Simulation summary

BT4 (Pmmn), free holes
functional: r2SCAN+SOC
remark: The holes are so heavy that they may hop rather than move in bands, which the calculation assumes
Seebeck coefficient S at T = 300 K and doping concentration 1e+18 cm⁻³: 761 uV/K
Seebeck coefficient S at T = 300 K and doping concentration 1e+19 cm⁻³: 562 uV/K
Seebeck coefficient S at T = 300 K and doping concentration 1e+20 cm⁻³: 366 uV/K
Seebeck coefficient S at T = 300 K and doping concentration 1e+21 cm⁻³: 184 uV/K